Simulation summary

According to r2SCAN+rVV10, SrRh₄Bi₁₂ (Im3̄, #204) has an energy above hull (E_hull) of 0.0 meV atom⁻¹, a cohesive energy per atom of 3.57 eV atom⁻¹, a density of states at the Fermi energy of 0.45 per eV per atom, a Sommerfeld parameter γ from the bare DOS at EF of 18.0 mJ/(mol K²), a theoretical density of 10.81 g/cc and a SOC-corrected formation energy of -0.237 eV atom⁻¹.

According to PBEsol+DMFT, PdGe (F4̄3m, #216) has a γel of 2.134 mJ/(mol K²).

At the DFT (r2SCAN) level, SrIrSn (C2/m, #12) shows an energy above hull (E_hull) of 40 meV atom⁻¹, a cohesive energy per atom of 4.62 eV atom⁻¹, a density of states at the Fermi energy of 0.36 per eV per atom, a Sommerfeld parameter γ from the bare DOS at EF of 2.52 mJ/(mol K²), a theoretical density of 8.35 g/cc and a SOC-corrected formation energy of -0.547 eV atom⁻¹.

According to r2SCAN+rVV10, K₂NaInP₂ (Ibam, #72) has an entropy of lattice vibrations at 50 K of 25.8 J/(mol K), an entropy of lattice vibrations at 100 K of 78.0 J/(mol K), an entropy of lattice vibrations at 200 K of 160.2 J/(mol K), an entropy of lattice vibrations at 298 K of 214.8 J/(mol K), an entropy of lattice vibrations at 600 K of 316.8 J/(mol K) and an entropy of lattice vibrations at 1000 K of 392.4 J/(mol K).

According to DFT (r2SCAN), BaAu₃In₄ (P4/mmm, #123) has an energy above hull (E_hull) of 0.0 meV atom⁻¹, a cohesive energy per atom of 3.28 eV atom⁻¹, a density of states at the Fermi energy of 0.38 per eV per atom, a Sommerfeld parameter γ from the bare DOS at EF of 7.20 mJ/(mol K²), a theoretical density of 9.77 g/cc and a SOC-corrected formation energy of -0.554 eV atom⁻¹.

According to PBEsol+DMFT, Fe₂Si (P6̄2m, #189) has a γel of 54.39 mJ/(mol K²).

At the DFT (r2SCAN) level, SrAu₃Sn₂ (C2/m, #12) shows an energy above hull (E_hull) of 36 meV atom⁻¹, a cohesive energy per atom of 3.57 eV atom⁻¹, a density of states at the Fermi energy of 0.30 per eV per atom, a Sommerfeld parameter γ from the bare DOS at EF of 4.20 mJ/(mol K²), a theoretical density of 10.95 g/cc and a SOC-corrected formation energy of -0.474 eV atom⁻¹.

According to DFT (r2SCAN), Y₂Si₃ (Cmcm, #63) has an energy above hull (E_hull) of 44 meV atom⁻¹, a cohesive energy per atom of 5.16 eV atom⁻¹, a density of states at the Fermi energy of 0.36 per eV per atom, a Sommerfeld parameter γ from the bare DOS at EF of 4.25 mJ/(mol K²) and a theoretical density of 4.35 g/cc.

According to PBEsol+DMFT, MgIrRhAl(1 1 0) (F4̄3m, #216) (thickness t = 4.3 Å) has a γel of 8.308 mJ/(mol K²).

At the DFT (r2SCAN) level, Li₆Sr₃Nb₂O₁₁ (Pmma, #51) shows an entropy of lattice vibrations at 50 K of 20 J/(mol K), an entropy of lattice vibrations at 100 K of 88 J/(mol K), an entropy of lattice vibrations at 200 K of 257 J/(mol K), an entropy of lattice vibrations at 298 K of 409 J/(mol K), an entropy of lattice vibrations at 600 K of 741 J/(mol K) and an entropy of lattice vibrations at 1000 K of 1010 J/(mol K).

At the a learned potential, harmonic, on a structure that the potential relaxed and DFT didn't level, Sc₂GeTe₄ (R3̄m, #166) shows an upper-to-lower edge frequency ratio of the lowest phonon band gap (machine-learning potential, 1 if no gap) of 1, a ZPE (MLIP) of 22.8 meV atom⁻¹ and a vibrational entropy at 298 K from a machine-learning potential of 292.6 J/(mol K).

According to PBEsol+DMFT, NbCo3NiAg (R3m) has a γel of 46.068 mJ/(mol K²).

At the a learned potential, harmonic, at constant volume, on a structure that the potential relaxed and DFT didn't level, ilmenite-type MgGeO₃ shows a harmonic phonon heat capacity at 298 K calculated with a machine-learned potential of 86.0 J/(mol K).

According to PBEsol+DMFT, Nb4CO2N (P4/mmm) has a γel of 8.488 mJ/(mol K²).

At the DFT (r2SCAN) level, FeRhPdCu (F4̄3m, #216) shows an energy above hull (E_hull) of 49 meV atom⁻¹, a cohesive energy per atom of 4.67 eV atom⁻¹, a density of states at the Fermi energy of 0.30 per eV per atom, a Sommerfeld parameter γ from the bare DOS at EF of 2.88 mJ/(mol K²) and a theoretical density of 10.32 g/cc.

According to PBEsol+DMFT, Rh₄Co(0 0 1) (C2/m, #12) (thickness t = 11.2 Å) has a γel of 32.615 mJ/(mol K²).

According to PBEsol+DMFT, TiSn₂ (I4/mmm, #139) has a γel of 9.468 mJ/(mol K²).

According to PBEsol+DMFT, RuCo₂GeSi₂ (Amm2, #38) has a γel of 19.188 mJ/(mol K²).

At the DFT (r2SCAN) level, Y4NSeS2 (P2/m) shows an energy above hull (E_hull) of 82 meV atom⁻¹, a cohesive energy per atom of 5.76 eV atom⁻¹, a density of states at the Fermi energy of 0.36 per eV per atom, a Sommerfeld parameter γ from the bare DOS at EF of 6.72 mJ/(mol K²) and a theoretical density of 5.24 g/cc.

At the DFT (r2SCAN) level, BaMg₂Ga₄Al (R3̄m, #166) shows an energy above hull (E_hull) of 133 meV atom⁻¹, a cohesive energy per atom of 2.77 eV atom⁻¹, a density of states at the Fermi energy of 0.38 per eV per atom, a Sommerfeld parameter γ from the bare DOS at EF of 7.20 mJ/(mol K²) and a theoretical density of 4.51 g/cc.

Experimentally, Sb2Se3 (Pnma) has a standard entropy of 212.1 J/(mol K) (orthorhombic, 298 K). At the r2SCAN+rVV10 level, antimonselite (Sb₂Se₃) shows an entropy of lattice vibrations at 50 K of 39.0 J/(mol K), an entropy of lattice vibrations at 100 K of 94.0 J/(mol K), an entropy of lattice vibrations at 200 K of 169.0 J/(mol K), an entropy of lattice vibrations at 298 K of 216.5 J/(mol K), an entropy of lattice vibrations at 600 K of 302.5 J/(mol K) and an entropy of lattice vibrations at 1000 K of 365.5 J/(mol K).

According to DFT (r2SCAN), Ta₂WCu (P4/mmm, #123) has an energy above hull (E_hull) of 94 meV atom⁻¹, a cohesive energy per atom of 6.91 eV atom⁻¹, a density of states at the Fermi energy of 0.93 per eV per atom, a Sommerfeld parameter γ from the bare DOS at EF of 8.80 mJ/(mol K²), a theoretical density of 15.87 g/cc and a SOC-corrected formation energy of 0.037 eV atom⁻¹.

At the r2SCAN, quasi-harmonic to first order, at constant pressure, with the electrons' part, if any level, ScTi₄N₅ (Immm, #71) shows a heat capacity at constant pressure at 300 K (r2SCAN) of 190 J/(mol K).

At the DFT (r2SCAN) level, CaPd₆As₄ (P6̄m2, #187) shows an energy above hull (E_hull) of 31 meV atom⁻¹, a cohesive energy per atom of 4.03 eV atom⁻¹, a density of states at the Fermi energy of 0.53 per eV per atom, a Sommerfeld parameter γ from the bare DOS at EF of 13.6 mJ/(mol K²) and a theoretical density of 8.74 g/cc.